Nb3Ir (space group Pm-3n); r2SCAN+SOC; cell volume V (8 atoms): 136.6 Å³
Ru₃Sn (space group Pmmn); DFT (r2SCAN); cell volume V: 120.5 Å³; number of atoms in the cell: 8; volume per atom: 15.06 Å³
V₂MoTiN₄ (space group P-6m2); vdW-DF3-opt1; cell volume V (Z = 1): 73.33 Å³; volume per atom: 9.167 Å³
Fe₃Co₂Ni (space group P4/mmm); DFT (PBE); cell volume V: 69.00 Å³; number of formula units Z: 1
LuLa₃O (space group Pm-3m); SevenNet-l3i5 (machine-learned potential); cell volume V: 136.8 Å³; number of formula units Z: 1
Ca₂ScPd₉ (space group P4/mmm); DFT (r2SCAN); cell volume V: 199.6 Å³; number of formula units Z: 1
alpha-sodium vanadium trioxide (space group C2/c); vdW-DF2; cell volume V: 589.6 Å³; number of formula units Z: 8; volume per atom: 14.74 Å³
orthorhombic perovskite thulium orthoferrite; B3LYP; cell volume V: 224.4 Å³; number of formula units Z: 4
TiNb₂N₃ (space group P-6m2); DFT (r2SCAN); cell volume V (6 atoms): 62.88 Å³
MgCd2ZnSe4 (space group P-42m); PET-MAD-S 1.6 (machine-learned potential); cell volume V: 212.1 Å³; number of formula units Z: 1
RhNiZn₂ (space group Fm-3m); DFT (r2SCAN); cell volume V: 199.8 Å³; number of atoms in the cell: 16
BaPt₄CdB₂ (space group I-42m); DFT (r2SCAN); cell volume V (Z = 2): 327.5 Å³
Na₆CSe (space group P-6m2); DFT (PBEsol); cell volume V: 178.9 Å³; number of atoms in the cell: 8
B2 LiMg (space group Pm-3m); AM05; cell volume V: 40.06 Å³; number of formula units Z: 1
Hf₄CO (space group P2/m); MS0; cell volume V: 93.27 Å³; number of formula units Z: 1; volume per atom: 15.54 Å³
TiFeCo₃Au (space group R3m); MACE-MPA-0 (machine-learned potential); cell volume V (hexagonal axes): 232.1 Å³; number of formula units Z: 3
In4AlAsSb4 (space group R3m); DFT (r2SCAN); cell volume V (hexagonal axes): 979.2 Å³; number of formula units Z: 3; volume per atom: 32.64 Å³
ditantalum pentoxide (Ta₂O₅) (space group Pmm2); PET-OMat-S+D3(BJ) (machine-learned potential); cell volume V (Z = 2): 176.5 Å³
lead monosulfide (PbS) (space group Pnma); r2SCAN+rVV10; cell volume V: 208.7 Å³; number of formula units Z: 4
ZnGeAsP (space group I2₁2₁2₁); DFT (r2SCAN); cell volume V (16 atoms): 338.9 Å³; volume per atom: 21.18 Å³
In2S (space group Pn-3m); PET-OMAD-S (machine-learned potential); cell volume V (6 atoms): 220.3 Å³
AgGaSn₇ (space group P-43m); r2SCAN+rVV10; cell volume V: 274.3 Å³; number of atoms in the cell: 9
PtCo₂Cu₃ (space group P-6m2); MACE-MPA-0 (machine-learned potential); cell volume V (Z = 1): 74.99 Å³
Mo₄SSe₇ (space group Cm); r2SCAN+D3(BJ); cell volume V (24 atoms): 483.5 Å³; volume per atom: 20.15 Å³